Compound; Space group; Theory; Result
La2Ag2Ga3; C2/m, #12; r²SCAN; "mean atoms-in-molecules (AIM) basin volume for La 23.7 Å3; mean atoms-in-molecules (AIM) basin volume for Ag 23.4 Å3; mean atoms-in-molecules (AIM) basin volume for Ga 20.8 Å3"
Y6Bi3As2Te; C2/m, #12; r2SCAN+rVV10; "mean atoms-in-molecules (AIM) basin volume for Y 16.7 Å3; mean atoms-in-molecules (AIM) basin volume for Bi 42.7 Å3; mean atoms-in-molecules (AIM) basin volume for As 36.1 Å3; mean atoms-in-molecules (AIM) basin volume for Te 40.1 Å3"
ReP2H8Br6; Fm-3m, #225; r2SCAN+rVV10; "mean atoms-in-molecules (AIM) basin volume for Re 15.0 Å3; mean atoms-in-molecules (AIM) basin volume for P 9.7 Å3; mean atoms-in-molecules (AIM) basin volume for H 8.5 Å3; mean atoms-in-molecules (AIM) basin volume for Br 35.7 Å3"
CsScH2As2O8; P-1, #2; r²SCAN; "mean atoms-in-molecules (AIM) basin volume for Cs 36.8 Å3; mean atoms-in-molecules (AIM) basin volume for Sc 8.4 Å3; mean atoms-in-molecules (AIM) basin volume for H 1.5 Å3; mean atoms-in-molecules (AIM) basin volume for As 7.7 Å3; mean atoms-in-molecules (AIM) basin volume for O 16.7 Å3"
Rb2Bi2NpS6; C2/m, #12; r2SCAN+rVV10; "mean atoms-in-molecules (AIM) basin volume for Rb 28.7 Å3; mean atoms-in-molecules (AIM) basin volume for Bi 22.1 Å3; mean atoms-in-molecules (AIM) basin volume for Np 19.3 Å3; mean atoms-in-molecules (AIM) basin volume for S 32.8 Å3"
Cs2TlYBr6; P2_1/c, #14; r2SCAN+rVV10; "mean atoms-in-molecules (AIM) basin volume for Cs 40.1 Å3; mean atoms-in-molecules (AIM) basin volume for Tl 31.5 Å3; mean atoms-in-molecules (AIM) basin volume for Y 14.7 Å3; mean atoms-in-molecules (AIM) basin volume for Br 42.7 Å3"
Li3Nb7O19; P6_3/m, #176; r²SCAN; "mean atoms-in-molecules (AIM) basin volume for Li 4.0 Å3; mean atoms-in-molecules (AIM) basin volume for Nb 8.8 Å3; mean atoms-in-molecules (AIM) basin volume for O 13.8 Å3"
C5H9Al3FN2O12P3; P-1; r2SCAN+rVV10; mean atoms-in-molecules (AIM) basin volume for F 12.9 Å3
SnTe2S6; C2/m; r2SCAN+rVV10; "mean atoms-in-molecules (AIM) basin volume for Sn 14.6 Å3; mean atoms-in-molecules (AIM) basin volume for Te 19.9 Å3; mean atoms-in-molecules (AIM) basin volume for S 27.4 Å3"
Y2ZnC; P6_3/mmc, #194; r²SCAN; "mean atoms-in-molecules (AIM) basin volume for Y 16.2 Å3; mean atoms-in-molecules (AIM) basin volume for Zn 31.9 Å3; mean atoms-in-molecules (AIM) basin volume for C 20.3 Å3"
CaAl2O(BO3)2; R32, #155; r²SCAN; "mean atoms-in-molecules (AIM) basin volume for Ca 12.1 Å3; mean atoms-in-molecules (AIM) basin volume for Al 3.6 Å3; mean atoms-in-molecules (AIM) basin volume for B 1.6 Å3; mean atoms-in-molecules (AIM) basin volume for O 17.9 Å3"
Ba6Bi2Al12O27; R3; r²SCAN; "mean atoms-in-molecules (AIM) basin volume for Ba 24.8 Å3; mean atoms-in-molecules (AIM) basin volume for Bi 21.4 Å3; mean atoms-in-molecules (AIM) basin volume for Al 3.5 Å3; mean atoms-in-molecules (AIM) basin volume for O 17.6 Å3"
Sr2RhTaO6; I4/m, #87; r²SCAN; "mean atoms-in-molecules (AIM) basin volume for Sr 15.8 Å3; mean atoms-in-molecules (AIM) basin volume for Rh 11.3 Å3; mean atoms-in-molecules (AIM) basin volume for Ta 8.8 Å3; mean atoms-in-molecules (AIM) basin volume for O 12.3 Å3"
HfNiSi3; Cmmm, #65; r²SCAN; "mean atoms-in-molecules (AIM) basin volume for Hf 13.8 Å3; mean atoms-in-molecules (AIM) basin volume for Ni 14.7 Å3; mean atoms-in-molecules (AIM) basin volume for Si 15.0 Å3"
CaCoPt2Si2; Cmmm, #65; r²SCAN; "mean atoms-in-molecules (AIM) basin volume for Ca 12.7 Å3; mean atoms-in-molecules (AIM) basin volume for Co 13.1 Å3; mean atoms-in-molecules (AIM) basin volume for Pt 22.1 Å3; mean atoms-in-molecules (AIM) basin volume for Si 11.6 Å3"
zavaritskite (BiOF); -; r²SCAN; "mean atoms-in-molecules (AIM) basin volume for Bi 17.8 Å3; mean atoms-in-molecules (AIM) basin volume for O 11.0 Å3; mean atoms-in-molecules (AIM) basin volume for F 14.7 Å3"
Ti2WSn; P4/mmm, #123; r²SCAN; "mean atoms-in-molecules (AIM) basin volume for Ti 10.8 Å3; mean atoms-in-molecules (AIM) basin volume for W 23.6 Å3; mean atoms-in-molecules (AIM) basin volume for Sn 22.9 Å3"
Rb3Y2BiSe6; C2/m; r2SCAN+rVV10; "mean atoms-in-molecules (AIM) basin volume for Rb 28.2 Å3; mean atoms-in-molecules (AIM) basin volume for Y 15.5 Å3; mean atoms-in-molecules (AIM) basin volume for Bi 23.8 Å3; mean atoms-in-molecules (AIM) basin volume for Se 38.1 Å3"
K2PaTaO6; P4mm, #99; r²SCAN; "mean atoms-in-molecules (AIM) basin volume for K 17.4 Å3; mean atoms-in-molecules (AIM) basin volume for Pa 15.4 Å3; mean atoms-in-molecules (AIM) basin volume for Ta 9.5 Å3; mean atoms-in-molecules (AIM) basin volume for O 14.7 Å3"
MgFeSn4; I4/mcm, #140; r²SCAN; "mean atoms-in-molecules (AIM) basin volume for Mg 6.5 Å3; mean atoms-in-molecules (AIM) basin volume for Fe 16.3 Å3; mean atoms-in-molecules (AIM) basin volume for Sn 27.5 Å3"
TiNb2B2; P4/mbm, #127; r²SCAN; "mean atoms-in-molecules (AIM) basin volume for Ti 10.1 Å3; mean atoms-in-molecules (AIM) basin volume for Nb 14.2 Å3; mean atoms-in-molecules (AIM) basin volume for B 11.4 Å3"
NiPd6Zn2; P4_2/mnm, #136; r²SCAN; "mean atoms-in-molecules (AIM) basin volume for Ni 10.7 Å3; mean atoms-in-molecules (AIM) basin volume for Pd 15.8 Å3; mean atoms-in-molecules (AIM) basin volume for Zn 10.9 Å3"
Ba2ZnSnSe5; Cmc2_1, #36; r2SCAN+rVV10; "mean atoms-in-molecules (AIM) basin volume for Ba 26.8 Å3; mean atoms-in-molecules (AIM) basin volume for Zn 15.0 Å3; mean atoms-in-molecules (AIM) basin volume for Sn 17.7 Å3; mean atoms-in-molecules (AIM) basin volume for Se 33.9 Å3"
SrCo2P4; I4/mmm, #139; r²SCAN; "mean atoms-in-molecules (AIM) basin volume for Sr 17.7 Å3; mean atoms-in-molecules (AIM) basin volume for Co 12.9 Å3; mean atoms-in-molecules (AIM) basin volume for P 18.0 Å3"
Li2PbPuBr8; P-1, #2; r2SCAN+U; "mean atoms-in-molecules (AIM) basin volume for Li 4.0 Å3; mean atoms-in-molecules (AIM) basin volume for Pb 26.0 Å3; mean atoms-in-molecules (AIM) basin volume for Pu 19.4 Å3; mean atoms-in-molecules (AIM) basin volume for Br 42.1 Å3"
SrAgScF6; P-31c, #163; r²SCAN; "mean atoms-in-molecules (AIM) basin volume for Ag 20.8 Å3; mean atoms-in-molecules (AIM) basin volume for Sr 17.9 Å3; mean atoms-in-molecules (AIM) basin volume for Sc 8.1 Å3; mean atoms-in-molecules (AIM) basin volume for F 16.7 Å3"
rhombohedral K2LiAlF6; R-3m; r²SCAN; "mean atoms-in-molecules (AIM) basin volume for K 17.4 Å3; mean atoms-in-molecules (AIM) basin volume for Li 2.9 Å3; mean atoms-in-molecules (AIM) basin volume for Al 3.0 Å3; mean atoms-in-molecules (AIM) basin volume for F 13.8 Å3"
RaBe2Si2O7; Pmn21; r²SCAN; "mean atoms-in-molecules (AIM) basin volume for Ra 26.6 Å3; mean atoms-in-molecules (AIM) basin volume for Be 1.4 Å3; mean atoms-in-molecules (AIM) basin volume for Si 2.8 Å3; mean atoms-in-molecules (AIM) basin volume for O 14.7 Å3"
C11H11IN4O; P-1, #2; r2SCAN+rVV10; "mean atoms-in-molecules (AIM) basin volume for C 9.0 Å3; mean atoms-in-molecules (AIM) basin volume for H 5.7 Å3; mean atoms-in-molecules (AIM) basin volume for O 16.5 Å3; mean atoms-in-molecules (AIM) basin volume for N 12.8 Å3; mean atoms-in-molecules (AIM) basin volume for I 56.8 Å3"
Fe2TiSn; P4/mmm; r²SCAN; "mean atoms-in-molecules (AIM) basin volume for Fe 14.9 Å3; mean atoms-in-molecules (AIM) basin volume for Ti 10.7 Å3; mean atoms-in-molecules (AIM) basin volume for Sn 21.0 Å3"
Tl4GeSe4; C2/c, #15; r2SCAN+rVV10; "mean atoms-in-molecules (AIM) basin volume for Tl 30.0 Å3; mean atoms-in-molecules (AIM) basin volume for Ge 15.1 Å3; mean atoms-in-molecules (AIM) basin volume for Se 32.1 Å3"
Ba3GeS5; Pnma, #62; r2SCAN+rVV10; "mean atoms-in-molecules (AIM) basin volume for Ba 26.5 Å3; mean atoms-in-molecules (AIM) basin volume for Ge 11.7 Å3; mean atoms-in-molecules (AIM) basin volume for S 31.1 Å3"